DFT results

At the r²SCAN level, the (20-1) face of MoAlSi (molybdenum aluminum silicide) (space group C2) shows a surface energy of 2.07 J m-2.
At the r²SCAN level, the 193Ir Mössbauer effect in LaRhIrP2 (lanthanum rhodium iridium phosphide) (space group P4/nmm) shows an Ir isomer shift δ (vs. Ir metal) of 0.58 mm/s.
According to TM, Ga substituting for Sn (next to 3 S and 3 Se) in Pb3Sn3S4Se2 (space group P-1) (1 in 9) has a theoretical energy gap between occupied and unoccupied states of 0.000 eV.
At the r²SCAN+rVV10 level, Rb2Pt2Cd (space group R-3m) shows a Pt 5d PDOS at E_F (states/eV/Pt atom) of 0.48 and a Cd 4d PDOS at E_F (states/eV/Cd atom) of 0.016.
At the r²SCAN+U level, Na2UPuBr8 (space group P2/m) shows a ΔE_f of -1.83 eV/atom.
According to r²SCAN+rVV10, bismuthyl nitrate (space group Aem2) has a depth of the monolayer conduction band minimum below the vacuum level of 5.12 eV, a monolayer thickness between outermost atomic centers of 8.99 Å, a repeat distance per layer in the bulk of 9.43 Å and a shortest interatomic distance between layers of 2.78 Å.
According to r²SCAN+U, CaLa2MnO6 (calcium lanthanum manganese oxide) (space group R-3) has an effective mass of holes in the a–b plane of 2.4 mₑ and a c-axis hole mass m_h,c of 2.2 mₑ.
At the r²SCAN level, BaZn2As2 (space group P-3m1) shows an energy offset between the first and second valence bands of 0.00 eV.
At the PET-OMat-S (machine-learned potential) level, In3 N1 P2 Sc6 (space group C2/m) shows an atomic volume of 20.6 Å3/atom.
At the PBEsol+DMFT level, the (110) face of Ta-Mn-Fe-Sn compound TaMnFeSn (space group F-43m) (8.6 Å slab) shows a largest persistent d-electron local moment in the paramagnet of 3.056 Bohr magnetons and a maximum equal-time d-shell moment of 3.312 Bohr magnetons.
According to r²SCAN+rVV10 shifted to the HSE06 gap, C32H34Cl4O6W2 (space group P-1) has an energy at which direct absorption first reaches 1 per micrometre of 3.06 eV, a theoretical blueshift of the absorption onset from the bandgap of 0.02 eV, an energy at which direct absorption first reaches 10 per micrometre of 3.11 eV, a 589 nm absorption coefficient due to k-conserving transitions of 0.00 per μm and an ideal solar cell efficiency for a 0.5 μm thick absorber with direct absorption only of 3.1 %.
According to HSE06, C1 Ge6 Si1 (space group P3m1) (-3.6% biaxial strain parallel to (0001)) has a theoretical E_gap of 0.00 eV.
At the r²SCAN level, RbZn4P3 (rubidium zinc phosphide) (space group P4/mmm) shows an electron effective mass m* of 0.25 mₑ.
According to r²SCAN, palmierite-type strontium orthovanadate has a V 3d orbital occupancy per atom of 3.0, an occupied V 3d band centre relative to the VBM of -2.77 eV, an O 2p orbital occupancy per atom of 5.0 and an occupied O 2p band centre relative to the VBM of -1.68 eV.
According to r²SCAN, the Mo-Rh-Pt compound Mo2RhPt (space group Pmm2) has an incompressibility of 294 GPa.
According to r²SCAN, Ni7Pt3 (space group Pmm2) has a μ_0M_s of 0.63 T and a DOS spin polarization at E_F of -66 %.